Simulation summary

1. Sr₃Y₂Cu₂O₅Se₂ (I4/mmm): DFT-PBEsol conventional cell volume 487.0 Å³, number of atoms in the cell 28
2. Hg₂Cd₄S₃Se₃ (P3m1): hybrid DFT (HSE06) conventional cell volume 329.1 Å³, number of formula units Z 1, volume per atom 27.42 Å³
3. Pb₂(BO₃)Br (P321): r2SCAN+rVV10 unit-cell volume 142.2 Å³, number of formula units Z 1, volume per atom 20.32 Å³
4. GdWO₄Cl (C2/m): PBE+U volume of the unit cell 524.4 Å³, number of formula units Z 4
5. stannite-type Cu₂CdSnTe₄: hybrid DFT (HSE06) unit cell volume (Z = 2) 488.1 Å³
6. InGa₂Al₃Sb₆ (P3m1): MACE-MPA-0 (machine-learned potential) volume of the conventional unit cell (Z = 1) 369.9 Å³
7. YTaBr₂Cl₆ (P1): PBE+D3(BJ) unit cell volume 293.3 Å³, number of formula units Z 1
8. TlRhSe₂ (R3̄m): r2SCAN+rVV10 cell volume V (hexagonal axes, Z = 3) 268.0 Å³